First-principles data

r2SCAN meta-GGA gives V2Ru3Ir3 in P-6m2 a mean imaginary dielectric constant ε₂ due to interband transitions at wavelengths of 800 to 2500 nm of 56.
r2SCAN meta-GGA predicts that LiPaAsO in P4/nmm has a mean imaginary dielectric constant ε₂ due to interband transitions at wavelengths of 800 to 2500 nm of 10.
r2SCAN meta-GGA gives Sc2ZrCu9 in R-3m a mean imaginary dielectric constant ε₂ due to interband transitions at wavelengths of 800 to 2500 nm of 47.
r2SCAN meta-GGA gives Mn3Si4 in I4/mmm a mean imaginary dielectric constant ε₂ due to interband transitions at wavelengths of 800 to 2500 nm of 12.